First-principles data

Ni3PdPt (C2/m) | r2SCAN | spontaneous magnetization: 0.57 T | degree of spin polarisation at the Fermi energy: -68 %
BaRh2B2 (I4/mmm), (101) slab, terminated by a half-occupied layer of Ba, with Rh beneath | r2SCAN | tensile surface stress τ averaged over in-plane directions: 0.6 N/m
TlGeF2Br (P-1), V_Br (q = 0) center, 30-site supercell | r2SCAN+rVV10 | average nearest-neighbor outward relaxation at the defect site: -0.263 Å | maximum host-atom displacement: 0.441 Å
Y5Ag4Zn (P4/mmm) | r2SCAN | EFG tensor eigenvalue Vzz for Zn: 0.36 ×10²¹ V/m² | asymmetry parameter of the electric field gradient at Zn: 0.00 | magnitude of the Zn quadrupole coupling constant: 1.07 MHz | highest Zn NQR frequency: 0.320 MHz
Hf2TiMnAl3 (P6mm), -1% strain applied along the [11-20] axis | PBEsol+DMFT | largest long-lived d-shell local moment in the paramagnetic state: 1.966 Bohr magnetons | instantaneous d-shell moment (maximum over sites): 2.741 Bohr magnetons | mass enhancement factor: 2.349
Y2Au6Si3 (P-62m) | r2SCAN | real part of the dielectric constant at a wavelength of 633 nm: -6.5 | ε″(633 nm): 12
CuBO2 (I-42d) | r2SCAN | rigidity modulus: 79.8 GPa | modulus of elasticity in tension: 214 GPa | ν: 0.34 | crystallographic density Dx: 5.51 g cm⁻³ | K: 226 GPa | universal elastic anisotropy index: 0.03
cesium tellurate (I4/mmm) | SevenNet-l3i5 (machine-learned potential) (remark: doubtful: it relaxed to a cell whose proportions differ from the given one's by over 8%) | bulk elastic modulus: 18 GPa
PbY2O2 (I4/mmm) | r2SCAN | EFG tensor eigenvalue Vzz for Pb: -79.2 ×10²¹ V/m² | asymmetry parameter of the electric field gradient at Pb: 0.00 | EFG tensor eigenvalue Vzz for Y: 4.50 ×10²¹ V/m² | asymmetry parameter of the electric field gradient at Y: 0.00 | EFG tensor eigenvalue Vzz for O: 1.22 ×10²¹ V/m² | asymmetry parameter of the electric field gradient at O: 0.00
Nb2RhAl3 (P63/mmc), (10-11) slab, terminated by a half-occupied layer of Rh, with 2 Al beneath | r2SCAN | surface energy γ: 2.38 J/m2
PdPt (C2/m) | PBEsol | density of states within about 0.2 eV of the Fermi energy: 1.903 states/eV per atom | mean Fermi velocity ⟨vF⟩: 2.979 10⁵ m/s
Cs2NaVBr6 (Fm-3m) | r2SCAN+U+rVV10 | density of states effective mass for electrons: 3.8 m₀ | effective DOS Nc (T = 300 K): 1.9e+20 cm^-3 | energy offset of the next same-spin conduction band: 1.10 eV | exchange splitting between the conduction band minima of the two spin channels: 1.22 eV | hole effective mass mp*: 5.0 m₀ | hole density-of-states effective mass: 5.3 m₀
SrZn(AsO4)(OH) (P212121) | r2SCAN | Fröhlich α (electrons): 2.33 | polaronic binding energy of a conduction electron: 122 meV | effective mass of the electron polaron: 0.64 m₀ | valence-band Fröhlich constant: 5.93 | average LO phonon energy: 51 meV
Ca3MgRh (C2/m) | r2SCAN | absorption cross section per unit volume of a small sphere in water from 400 to 700 nm: 41 μm²/μm³ | absorption cross section per unit volume of a small sphere in water from 700 to 1350 nm: 6.9 μm²/μm³
rock-salt HgTe (Fm-3m), (110) surface, ending in half a plane of HgTe over HgTe | r2SCAN+rVV10 | outward shift δz of outer Te atoms with respect to mid-slab: -0.07 Å | outward shift δz of outer Hg atoms with respect to mid-slab: -0.38 Å
SrCuIn2 (Cmcm) | r2SCAN | EFG tensor eigenvalue Vzz for Sr: 3.85 ×10²¹ V/m² | asymmetry parameter of the electric field gradient at Sr: 0.78 | magnitude of the Sr quadrupole coupling constant: 28.4 MHz | highest Sr NQR frequency: 4.49 MHz | EFG tensor eigenvalue Vzz for Cu: -1.37 ×10²¹ V/m² | asymmetry parameter of the electric field gradient at Cu: 0.34